Calculated properties

KBaHg4 (Imm2)
functional: r2SCAN
L* value: 73
a* coordinate in CIELAB color space: 2
b* value: 1
C*: 2

VRh4Pt3 (I4/mmm)
functional: r2SCAN
L* value: 90
a* coordinate in CIELAB color space: 1
b* value: 1
C*: 1

Ce2Ni2Sn (Immm)
functional: r2SCAN
L* value: 78
a* coordinate in CIELAB color space: 1
b* value: 1
C*: 1

AcReH9 (P63/mmc)
functional: r2SCAN
L* value: 55
a* coordinate in CIELAB color space: -13
b* value: 16
C*: 21

Zr6RhGa (R-3)
functional: r2SCAN
L* value: 85
a* coordinate in CIELAB color space: 0.00
b* value: 7
C*: 7

rutile NbO2 (P42/mnm)
functional: r2SCAN
L* value: 65
a* coordinate in CIELAB color space: 0.00
b* value: 4
C*: 4

Ni2GaSi (P4/mmm)
functional: r2SCAN
L* value: 78
a* coordinate in CIELAB color space: -1
b* value: 6
C*: 6

Sc3PdPt2 (P-3m1)
functional: r2SCAN
L* value: 76
a* coordinate in CIELAB color space: -6
b* value: 38
C*: 38

Sr3Ir4Ga4 (I-43m)
functional: r2SCAN
L* value: 73
a* coordinate in CIELAB color space: -8
b* value: 8
C*: 12

HfZr5Ru4 (P4/mmm)
functional: r2SCAN
L* value: 78
a* coordinate in CIELAB color space: 0.00
b* value: 4
C*: 4

Sc6PdGe2 (P-62m)
functional: r2SCAN
L* value: 71
a* coordinate in CIELAB color space: -2
b* value: -2
C*: 3

TaWIr2 (P4/mmm)
functional: r2SCAN
L* value: 78
a* coordinate in CIELAB color space: -3
b* value: -2
C*: 4

Sr2Pd6CuGe (C2/m)
functional: r2SCAN
L* value: 79
a* coordinate in CIELAB color space: -1
b* value: 1
C*: 2

NbCo3B2 (P6/mmm)
functional: r2SCAN
L* value: 81
a* coordinate in CIELAB color space: 0.00
b* value: 5
C*: 5

SrIrIn (C2/m)
functional: r2SCAN
L* value: 75
a* coordinate in CIELAB color space: 0.00
b* value: 1
C*: 1

CaNiTa2N4 (Cmcm)
functional: r2SCAN
L* value: 70
a* coordinate in CIELAB color space: -2
b* value: 1
C*: 2